Computed values

Li5Ni5O12Sn2 in C2 by r2SCAN+U → heat of formation -1.72 eV atom⁻¹
N3PaTh in Pnma by r2SCAN meta-GGA → effective mass of electrons 6.60 m_0
CuO6Ta2 in P4_2/mnm, (110)-oriented surface, top layer 3 O, then Cu2Ta4O6 by r2SCAN meta-GGA → direction-averaged surface stress (tensile positive) 2.7 N/m
Ca4Ir2Ru in C2/m by r2SCAN meta-GGA → ρλ along the worst axis 90.0 ×10⁻¹⁶ Ω m²
AcFeO6Te in P-31c by r2SCAN+U → Curie–Weiss temperature -20 K
Bi3K3S8Sn in R-3m by r2SCAN+rVV10 shifted to the HSE06 gap → real part of the refractive index at 589 nm with the electric field perpendicular to c 2.95, refractive index n in the crystallographic c direction at λ = 589 nm 2.57
Na2CoGaO4 in R-3m by r2SCAN+U shifted to the HSE06 gap → optical absorption edge at 1 μm⁻¹ (direct transitions only) 4.38 eV, calculated absorption onset energy minus bandgap 0.12 eV, optical absorption edge at 10 μm⁻¹ (direct transitions only) 4.49 eV, α_direct at λ = 589 nm 0.00 per μm, maximum theoretical PV efficiency for a 0.5-micrometer-thick absorber (direct absorption only) 0.0 %
AgErPb in P-62m by HSE06 hybrid DFT → intrinsic thermopower at 300 K with a scattering rate proportional to the density of states -10 uV/K, intrinsic thermopower at 600 K with a scattering rate proportional to the density of states -13 uV/K, intrinsic thermopower at 900 K with a scattering rate proportional to the density of states -11 uV/K